Boltzmann equation in r2SCAN, with Co's mass set to 27 run on BCoO3 (R-3c, No. 167), temperature: 300, grain: 20, mass of: Co, mass: 27.0 finished: share of the lattice thermal conductivity that is tunnelling between modes at 300 K by the Boltzmann equation in r2SCAN, with one element's mass changed = 0.60 %, share of the heat-carrying phonons' scattering that is by four-phonon collisions at 300 K by the Boltzmann equation in r2SCAN, with one element's mass changed = 2.8 %, free path beyond which half of the heat is carried at 300 K by the Boltzmann equation in r2SCAN, with one element's mass changed = 70.2 nm, lattice thermal conductivity along a at 300 K by the Boltzmann equation in r2SCAN, with one element's mass changed = 80.14 W/(m K), lattice thermal conductivity along b at 300 K by the Boltzmann equation in r2SCAN, with one element's mass changed = 80.14 W/(m K), lattice thermal conductivity along c at 300 K by the Boltzmann equation in r2SCAN, with one element's mass changed = 78.49 W/(m K)
Boltzmann equation in r2SCAN+rVV10, with In's mass set to 27 run on InAl3Sb4 (indium aluminum antimonide) (P-43m, No. 215), temperature: 300, mass of: In, mass: 27.0 finished: share of the lattice thermal conductivity that is tunnelling between modes at 300 K by the Boltzmann equation in r2SCAN, with one element's mass changed = 0.54 %, share of the heat-carrying phonons' scattering that is by four-phonon collisions at 300 K by the Boltzmann equation in r2SCAN, with one element's mass changed = 20.2 %, free path beyond which half of the heat is carried at 300 K by the Boltzmann equation in r2SCAN, with one element's mass changed = 331.6 nm, lattice thermal conductivity along a at 300 K by the Boltzmann equation in r2SCAN, with one element's mass changed = 34.79 W/(m K), lattice thermal conductivity along b at 300 K by the Boltzmann equation in r2SCAN, with one element's mass changed = 34.79 W/(m K), lattice thermal conductivity along c at 300 K by the Boltzmann equation in r2SCAN, with one element's mass changed = 34.79 W/(m K)
Boltzmann equation in r2SCAN+rVV10, with Se's mass set to 127.6 run on Be4Te3Se (P-4m2), temperature: 300, mass of: Se, mass: 127.6 finished: share of the lattice thermal conductivity that is tunnelling between modes at 300 K by the Boltzmann equation in r2SCAN, with one element's mass changed = 0.00 %, share of the heat-carrying phonons' scattering that is by four-phonon collisions at 300 K by the Boltzmann equation in r2SCAN, with one element's mass changed = 6.0 %, free path beyond which half of the heat is carried at 300 K by the Boltzmann equation in r2SCAN, with one element's mass changed = 123.2 nm, lattice thermal conductivity along a at 300 K by the Boltzmann equation in r2SCAN, with one element's mass changed = 50.92 W/(m K), lattice thermal conductivity along b at 300 K by the Boltzmann equation in r2SCAN, with one element's mass changed = 50.92 W/(m K), lattice thermal conductivity along c at 300 K by the Boltzmann equation in r2SCAN, with one element's mass changed = 40.71 W/(m K)